Compound, Space group, Theory, Remark, Result
Al1 Si1 Te3, "P-31m, no. 162", HSE06+SOC, -, S_undoped(900 K) with DOS scattering -156 μV K⁻¹
Ba1 Cu2 Ge1 S3 Se1, "P1, no. 1", r²SCAN+SOC, "The undoped crystal's own electrons and holes change the coefficient by 10 μV/K or more up to 10¹⁸ per cm³ at 900 K, and the second set's often at heavier doping and lower temperature too. Those values hang on the gap, and on giving electrons and holes the same relaxation time. r2SCAN usually makes a gap too narrow. HSE06 gives these bands a gap of 1.60 eV", S_undoped(600 K) with DOS scattering -394 μV K⁻¹; S_undoped(900 K) with DOS scattering -288 μV K⁻¹